First-principles data

cobalt(III) phosphate (CoPO4) (Pna21, no. 33) | r2SCAN+U | bulk modulus: 5 GPa
HfTeS4 (C2/m, no. 12) | rev-vdW-DF2 | frequency of the lowest Γ-point optical mode (negative values denote imaginary frequencies): 47.46 cm-1
Fe2TeS6 (P42/mnm), at 10 GPa | HSEsol | largest on-site spin moment: 1.304 Bohr magnetons
Rb2(NH3)2C2 (C2/m, no. 12) | r2SCAN | u_rms(Rb) along a at 298 K: 0.199 Å | rms displacement u_rms of Rb along [010] at T = 298 K: 0.159 Å | r.m.s. amplitude of thermal vibration of Rb along the c-axis at T = 298 K: 0.163 Å | u_rms(C) along a at 298 K: 0.195 Å | rms displacement u_rms of C along [010] at T = 298 K: 0.172 Å | r.m.s. amplitude of thermal vibration of C along the c-axis at T = 298 K: 0.167 Å
SrCa4Te5 (I4/mmm) | r2SCAN+rVV10 | mean phonon frequency ⟨ω⟩ for Sr atoms: 121 cm-1 | mean phonon frequency ⟨ω⟩ for Ca atoms: 153 cm-1 | mean phonon frequency ⟨ω⟩ for Te atoms: 92 cm-1
Pd5Pb7 (I4mm, no. 107), keeping the Pd5Sn7 lattice | SG4 | N(E) within ~0.4 eV of E_F: 0.420 states/eV per atom
PbMn3(CO3)4 (R32, no. 155) | r2SCAN+U shifted to the HSE06 gap | long-wavelength refractive index: 1.79 | electronic contribution to the dielectric constant: 3.22 | refractive index n (λ = 589 nm): 1.82 | birefringence in the long-wavelength limit: 0.194 | Δn at 589 nm: 0.208 | Abbe number V_d: 40
BiCu2InSe4 (I-42m) | r2SCAN shifted to the HSE06 gap + SOC | theoretical blueshift of the absorption onset from the bandgap: 0.35 eV | energy at which direct absorption first reaches 10 per micrometre: 1.53 eV | direct absorption coefficient at 589 nm: 22 per μm | ideal solar cell efficiency for a 0.5 μm thick absorber with direct absorption only: 20.9 %
BeSiAsP (I212121, no. 24), Al_Be, in the growth limit that most favours this defect | r2SCAN with HSE06 band edges | formation energy (charge +1, Fermi level at VBM): -0.40 eV | formation energy (charge 0, Fermi level at VBM): 1.08 eV
V3Mn4Si (R-3m), +1% uniaxial strain along [1-100] | PBEsol+DMFT | maximum long-time d-shell magnetic moment in the paramagnetic phase: 0.299 Bohr magnetons | highest instantaneous on-site magnetic moment of the d electrons: 1.896 Bohr magnetons | quasiparticle mass enhancement factor m*/m_b: 1.375
W2MoSe4Te2 (Cm, no. 8) | rev-vdW-DF2 | volume: 22.2 Å^3/atom
Al4P2BiSb (P-4m2) | HSE06 | theoretical energy band gap: 0.87 eV
corundum (aluminum oxide), Sc_Al, in the growth limit that most favours this defect | r2SCAN with HSE06 band edges | formation energy (charge -1, Fermi level at VBM): 8.96 eV | formation energy (charge -2, Fermi level at VBM): 17.34 eV
Cu2CdGeTe2Se2 (C2, no. 5) | r2SCAN+rVV10 | shortest Cu–Se distance: 2.40 Å | shortest Ge–Se distance: 2.42 Å | shortest Cu–Te distance: 2.56 Å | shortest Cd–Se distance: 2.66 Å
CrNi4Cu (P4/mmm, no. 123) | r2SCAN | interband ε_2 at 3 eV: 14 | interband ε_2 at 5 eV: 7.1
CsBiSeS (R3m) | r2SCAN shifted to the HSE06 gap + SOC | theoretical blueshift of the absorption onset from the bandgap: 0.41 eV | energy at which direct absorption first reaches 10 per micrometre: 2.04 eV | direct absorption coefficient at 589 nm: 14 per μm | ideal solar cell efficiency for a 0.5 μm thick absorber with direct absorption only: 20.5 %
Be2PoTe (P-4m2, no. 115) | r2SCAN+rVV10 | mean sound velocity (Debye average): 2.74 km/s | max. P-wave velocity V_P over all directions: 4.40 km/s | minimum acoustic velocity v_min over all propagation directions: 2.11 km/s | polycrystalline acoustic impedance: 26.0 MRayl | Cahill minimum thermal conductivity κ_min at 300 K: 0.59 W m⁻¹ K⁻¹
CsCuIF (P3m1) | r2SCAN+rVV10 | shortest Cu–F distance: 1.99 Å | shortest Cu–I distance: 2.63 Å | shortest Cs–F distance: 2.76 Å
MnPd4Au3 (I4/mmm) | r2SCAN | bulk modulus: 162 GPa
YPtP (P-6m2, no. 187) | r2SCAN | volume: 19.0 Å^3/atom
ZrTeSeS (P21/m, no. 11) | r2SCAN+rVV10 | monolayer EA: 4.88 eV | single-layer thickness (outermost atoms, center to center): 6.74 Å | relaxation strain of the exfoliated layer: 0.0 % | d_interlayer (bulk): 9.68 Å | shortest interlayer contact: 4.04 Å
strontium germanate (SrGeO3) (P-1, no. 2), F_O, most favourable growth environment for this defect, position 2i, (x, y, z) = (0.04, 0.41, 0.4) | r2SCAN with HSE06 band edges | formation energy (charge +1, Fermi level at VBM): -2.25 eV | formation energy (charge 0, Fermi level at VBM): 1.78 eV | formation energy (charge -1, Fermi level at VBM): 5.21 eV
LuGa2AlO6 (R-3, no. 148) | PBEsol | effective mass of electrons: 0.33 mₑ
SrCa2Se3 (P-3m1, no. 164), Br_Se, 1b (0 0 0.5), allowed μ_i giving the lowest defect E_form | r2SCAN+rVV10 with HSE06 band edges | formation energy (charge +1, Fermi level at VBM): -2.69 eV | formation energy (charge 0, Fermi level at VBM): 0.23 eV